First-principles data

At the DFT-r2SCAN level, MnCo2ZnC (P4/mmm) shows a calculated VBM–CBM gap of 0.00 eV.

At the DFT-PBEsol level, the Ti-Nb-Rh-Al compound Ti₂NbRhAl₄ (Pmmm) shows a lowest optical phonon frequency at Γ (imaginary shown as negative) of 101.2 1/cm.

At the HLE16 level, Na₃HF₂ (Immm) (+0.8% [001] uniaxial strain) shows a calculated minimum direct band gap of 7.186 eV.

At the DFT-r2SCAN level, phosphorus on the sulfur site (site 1 of 3) in HfSnS₃Se (Imm2) (1/12 substitution) shows a cell parameter a of 7.279 Å, a unit-cell parameter b of 7.445 Å, a lattice parameter c of 10.92 Å, a mean dopant–neighbour distance over the 3 closest atoms of 2.626 Å and a volume change per atom of 0.564 %.

According to DFT-PBEsol, Na3LiSr2O4 (Cm) (+2% biaxial strain in the (100) plane) has an elastic strain energy of 4.458 meV/atom and a direction-averaged in-plane stress σ_ip (positive for tension) of 2.399 GPa.

According to r2SCAN+rVV10, C₁₈H₂₀Ag₂N₄O₆S₂ (P1̄) has a mean atoms-in-molecules (AIM) charge on Ag of 0.59 e, a mean atoms-in-molecules (AIM) charge on C of 0.17 e, a mean atoms-in-molecules (AIM) charge on O of -1.32 e, a mean atoms-in-molecules (AIM) charge on N of -1.29 e, a mean atoms-in-molecules (AIM) charge on H of 0.12 e and a mean atoms-in-molecules (AIM) charge on S of 3.15 e.

At the r2SCAN with HSE06 band edges level, VPt3 on AlN(0001) (remark: this method failed its lab check) shows an n-SBH of 3.57 eV and a p-SBH of 2.04 eV.

According to DFT-r2SCAN, double perovskite Sr₂CuTeO₆ has an E_hull of 0.0 meV/atom, a cohesive energy per atom of 4.71 eV/atom, a D_calc of 6.11 g/cm3 and a formation enthalpy with spin-orbit coupling of -2.018 eV/atom.

At the r2SCAN+U shifted to the HSE06 gap level, the copper chromium oxide Cu₆CrO₈ (Pm3̄) shows a direct-transition absorption coefficient α(589 nm) of 0.00 per μm and a theoretical maximum power conversion efficiency of a 0.5 μm thick solar cell from direct absorption of 12.1 %.

At the DFT-HSE06 level, Bi₁₂RhTa₂IO₂₈ (P1) shows a calculated minimum direct band gap of 2.12 eV and a D_calc of 8.95 g/cm3.

At the r2SCAN+rVV10 level, a CaH₂P₂O₇(112) slab (C2/c) shows a surface ionization potential (IP) of 7.75 eV.

According to r2SCAN+rVV10 with HSE06 band edges, the ZnS(110) (F4̄3m)/Sb₂S₃(100) (Pnma) heterojunction has a valence-band edge of ZnS above that of Sb₂S₃ of -0.29 eV and a conduction-band edge of ZnS above that of Sb₂S₃ of 1.33 eV.

According to DFT-PBEsol, the strontium rhodium aluminum silicide SrRhAl₄Si₂ (P4/mmm) (remark: without LO-TO splitting) has a highest phonon wavenumber at q = 0 (without LO–TO splitting) of 428 1/cm.

According to DFT-HSE06, TlPF6 (R-3) has a calculated VBM–CBM gap of 7.30 eV.

According to DFT-r2SCAN, alunite (KAl₃(SO₄)₂(OH)₆) has an ε(0) of 5.6.

According to DFT-r2SCAN, Na₃VOS₃ (Pnma) has an electron effective mass m* of 5.10 m_0.

According to DFT-r2SCAN, the bismuth indium niobium oxide BiInNbO₆ (P4₂nm) has a hyperbolic window width of 0.40 eV and a mean interband ε″ (800–2500 nm) of 1.3.

At the r2SCAN+U level, Eu2MnSi2O7 (P-421m) shows a shortest Si–O distance of 1.60 Å, a shortest Mn–O distance of 2.03 Å and a shortest Eu–O distance of 2.55 Å.

At the DFT-r2SCAN level, CaCO₃ (P321) (remark: signs depend on the cell's orientation) shows an ionic part of the EO coefficient r11 of -0.51 pm/V and an ionic part of the EO coefficient r41 of 0.83 pm/V.

At the r2SCAN+U level, SrCo₂SbF₈ (P1̄) (remark: metallic, and in good metals electrons carry most of the heat) shows a bulk modulus divided by modulus of rigidity of 2.28, a speed of longitudinal sound waves of 4.43 km/s, a transverse elastic wave velocity v_t of 2.33 km/s, a Debye-averaged speed of sound of 2.60 km/s, a Θ_D of 323 K and an amorphous limit of the lattice thermal conductivity of 0.88 W/(m·K).

At the DFT-r2SCAN level, the Mg-Ir-Pd-Al compound MgIrPdAl (F4̄3m) shows a ratio of absorption cross-section to particle volume for a small sphere suspended in water at wavelengths of 400 to 700 nm of 24 μm²/μm³ and a ratio of absorption cross-section to particle volume for a small sphere suspended in water at wavelengths of 700 to 1350 nm of 4.9 μm²/μm³.

At the DFT-r2SCAN level, the Mg-Pd-In compound Mg₆PdIn (P4/mmm) shows a product of resistivity and electron mean free path along the least favourable axis of 14.2 ×10⁻¹⁶ Ω m².

According to DFT-HSE06, LaAsS3 (P21/m) has a calculated VBM–CBM gap of 2.34 eV.

According to DFT-r2SCAN, the scandium titanium iridium boride Sc₂TiIr₅B₂ (P4/mbm) has an Im ε_inter at ħω = 3 eV of 22 and an Im ε_inter at ħω = 5 eV of 14.

At the DFT-PBEsol level, the (001) surface of tungsten molybdenum silicide WMo₂Si₆ (Fmmm) (thickness t = 13.6 Å) shows a WF of 4.25 eV.

According to DFT-HSE06, the strontium rhodium gallium nitride Sr₂RhGaN (P4/mmm) has a D(E) averaged from about 0.2 eV below to about 0.2 eV above E_F of 0.585 states/eV per atom.

At the HSE06 + SOC level, the barium magnesium arsenide Ba₂MgAs₂ (Cmc2₁) shows an undoped electrical conductivity over relaxation time along the a axis at 900 K of 0.0016 ×10¹⁸ per Ω m s, a σ_b/τ (undoped, 900 K) of 0.00036 ×10¹⁸ per Ω m s and an intrinsic c-axis conductivity normalised by the relaxation time τ at 900 K of 0.00064 ×10¹⁸ per Ω m s.

According to DFT-r2SCAN, the lanthanum copper gallium germanide La₂Cu₄Ga₃Ge (P4̄m2) has an Im ε_inter at ħω = 3 eV of 8.7 and an Im ε_inter at ħω = 5 eV of 7.8.

At the DFT-r2SCAN level, RuSi₄P₄ (P1) (remark: signs depend on the cell's orientation) shows an electronic contribution to the Pockels coefficient r22 of 0.45 pm/V, an electronic contribution to the Pockels coefficient r11 of 0.39 pm/V, an electronic contribution to the Pockels coefficient r32 of 0.08 pm/V, an electronic contribution to the Pockels coefficient r12 of 0.06 pm/V, an electronic contribution to the Pockels coefficient r33 of 0.17 pm/V and an electronic contribution to the Pockels coefficient r23 of 0.20 pm/V.

At the AM05 level, NaIn2BiI6 (R3) shows a Debye temperature (elastic) of 68.09 K.

According to DFT-r2SCAN, the Mn-Cu-Au compound MnCuAu₂ (Pmmn) has a shear modulus of elasticity of 33.4 GPa, an elastic modulus (E) of 92.5 GPa, a Poisson ratio of 0.39, a D_calc of 13.8 g/cm3, an inverse volume compressibility of 135 GPa and an A^U of 0.86.

At the r2SCAN+rVV10 level, the vanadium gold beryllium antimonide VAu₅BeSb₃ (Pm) shows a D_calc of 11.87 g/cm3, an energy above the convex hull of competing phases of 128 meV/atom, a cohesive energy per atom of 3.61 eV/atom and an electronic DOS g(E_F) of 0.35 per eV per atom.